DFT results

With r2SCAN meta-GGA, we obtain for the neutral oxygen vacancy in zircon-type TaBO4 (O-rich conditions) a formation energy without structural relaxation of 6.23 eV and a Δμ_tot of 0.0 μ_B.

Calculations on a neutral Se vacancy in BiOSe in I4/mmm (Se-rich) with r2SCAN meta-GGA yield a formation energy without structural relaxation of 0.96 eV and a Δμ_tot of 0.0 μ_B.